r²SCAN gives CaPt4B (P6/mmm) a ΔEf of -0.7 eV/atom.

HSE06 gives Na4Ba3P4 (Immm) a ΔEf of -0.8 eV/atom.